First-principles data

[r2SCAN+U] rhombohedral K4VF6 (R-3c, #167): total magnetic moment = 0.00 μB per formula unit
[r2SCAN] trigonal Hf3IrCu2 (P-3m1, #164): total magnetic moment = 0.00 μB per formula unit
[LDA] rhombohedral CoAg (R-3m, #166) (remark: another spin order may be lower): net moment per formula unit = 1.65 μB
[PBE] tetragonal MnCdO2 (P4/mmm, #123) (remark: not the ground state): total spin moment = 4.97 μB/formula unit
[r2SCAN] orthorhombic Sr2Lu2O5 (Pbam, #55): net moment per formula unit = 0.00 μB
[rev-vdW-DF2] monoclinic Ge2Si2IBr (P2/m, #10): magnetic moment = 0.00 μB/formula unit
[r2SCAN] rhombohedral HfTi2MnCo8 (R3m, #160): net moment = 13.19 μB/formula unit
[r2SCAN] trigonal Li2TiSe2 (P-3m1, #164): total magnetic moment per formula unit = 0.00 μB
[HSE06] cubic Bi13O20 (I23, #197) (remark: the magnetic order is undecided): magnetic moment = 1.00 μB per formula unit
[r2SCAN] tetragonal Rb2Li2BaF7 (I4/mmm, #139): net moment = 1.00 μB/formula unit
[r2SCAN+D4] TaMoTe4 (Pmn21): magnetic moment = 0.00 μB per formula unit
[PBEsol] monoclinic Ca2Cu3O6 (P2/m, #10) (remark: the magnetic order is undecided): net moment = 0.00 μB/formula unit
[r2SCAN] tetragonal Fe7ZnC (I-4m2, #119): net moment = 17.78 μB/formula unit
[PBE] monoclinic Sr2SbVO6 (Pm, #6) (remark: doubtful: the k-mesh, or the interpolation on it, may be too coarse; another spin order may be lower): total spin moment per formula unit = 0.75 μB
[r2SCAN] cubic VMnFeAl (F-43m, #216): total magnetic moment = 4.1 μB per formula unit
[PBE] cubic BaMnWHfO6 (F-43m, #216) (remark: another spin order may be lower): net moment per formula unit = 2.33 μB